Computed values

According to PBEsol+DMFT, Ru1 Sc6 Te2 (P-62m, No. 189) (under uniaxial strain of -2.25% in the [1-100] direction) has an electronic heat capacity coefficient γ of 24.777 mJ/(mol K²).

At the PBEsol+DMFT level, α-titanium (Ti) (P6<sub>3</sub>/mmc, No. 194) (uniaxial strain ∥ [1-100]: -2.4%, transverse dimensions constant) shows an electronic heat capacity coefficient γ of 2.666 mJ/(mol K²). Experiment gives unstrained Ti (α (hcp), P63/mmc) a Sommerfeld coefficient of 3.45 mJ/(mol K²).

At the PBEsol+DMFT level, S3 Se3 Ti2 V1 (Cm, No. 8) (same cell size and shape as Mo<sub>2</sub>VS<sub>3</sub>Se<sub>3</sub>) shows an electronic heat capacity coefficient γ of 23.715 mJ/(mol K²).

According to PBEsol+DMFT, L12 TiIr<sub>3</sub> (Pm-3m, No. 221) has an electronic heat capacity coefficient γ of 7.056 mJ/(mol K²).

According to PBEsol+DMFT, Al1 As1 Ni1 (F-43m, No. 216) has an electronic heat capacity coefficient γ of 1.665 mJ/(mol K²).

According to PBEsol+DMFT, Mo1 Pt2 Si3 (Pmc2<sub>1</sub>, No. 26) has an electronic heat capacity coefficient γ of 3.072 mJ/(mol K²).

According to PBEsol+DMFT, the (001) surface of NiCu (I41/amd) (5.2 Å film) has an electronic heat capacity coefficient γ of 39.78 mJ/(mol K²).

At the PBEsol+DMFT level, titanium(II) sulfide (TiS) (P-6m2, No. 187) shows an electronic heat capacity coefficient γ of 0.880 mJ/(mol K²).

According to PBEsol+DMFT, Fe2 Pt3 (I4/mmm, No. 139) (same cell size and shape as Fe<sub>2</sub>Ni<sub>3</sub>) has an electronic heat capacity coefficient γ of 30.355 mJ/(mol K²).

According to PBEsol+DMFT, ZrNi6P4 (P-6m2) has an electronic heat capacity coefficient γ of 17.18 mJ/(mol K²).

At the PBEsol+DMFT level, Au1 Mo1 (Pmmn, No. 59) shows an electronic heat capacity coefficient γ of 3.394 mJ/(mol K²).

At the PBEsol+DMFT level, B2 Pt1 Rh1 (I-4m2, No. 119) (under 4.5 GPa pressure) shows an electronic heat capacity coefficient γ of 5.372 mJ/(mol K²).

At the PBEsol+DMFT level, L12 TiAl3 (Pm-3m) shows an electronic heat capacity coefficient γ of 5.792 mJ/(mol K²).

According to PBEsol+DMFT, the (010) surface of Zr2TiN (Immm) (6.1 Å film) has an electronic heat capacity coefficient γ of 7.876 mJ/(mol K²).

At the PBEsol+DMFT level, Ag1 B1 Ti1 (P-3m1, No. 164) shows an electronic heat capacity coefficient γ of 3.717 mJ/(mol K²).

At the PBEsol+DMFT level, Nb2 Ta5 (R-3m, No. 166) shows an electronic heat capacity coefficient γ of 22.603 mJ/(mol K²).

According to PBEsol+DMFT, a (110)-oriented surface of Mn2 Si1 W1 (Fm-3m, No. 225) (film 8.1 angstroms in thickness) has an electronic heat capacity coefficient γ of 22.148 mJ/(mol K²).

According to PBEsol+DMFT, Ni9AlSn2 (P4/mmm) has an electronic heat capacity coefficient γ of 44.12 mJ/(mol K²).

At the PBEsol+DMFT level, a slab cut parallel to the (110) plane of As1 Mn1 Mo1 (slab thickness of about 8 Å, indexed in the ordered cell, Mn atoms nearest the surface replaced with Ti) shows an electronic heat capacity coefficient γ of 4.686 mJ/(mol K²).

According to PBEsol+DMFT, Co3 Cu1 Pt2 (C2/m, No. 12) has an electronic heat capacity coefficient γ of 131.58 mJ/(mol K²).

According to PBEsol+DMFT, the (100) surface of Ni2AuZn (Pmmn) (4.2 Å film) has an electronic heat capacity coefficient γ of 34.880 mJ/(mol K²).

According to PBEsol+DMFT, Al2 Fe3 Ga1 (P4/mmm, No. 123) has an electronic heat capacity coefficient γ of 34.896 mJ/(mol K²).

According to PBEsol+DMFT, TiB (Pnma) has an electronic heat capacity coefficient γ of 2.668 mJ/(mol K²). In the lab, it shows a Sommerfeld coefficient of 2.96 mJ/(mol K²).

At the PBEsol+DMFT level, Cr1 Fe1 V2 (Fm-3m, No. 225) shows an electronic heat capacity coefficient γ of 4.548 mJ/(mol K²).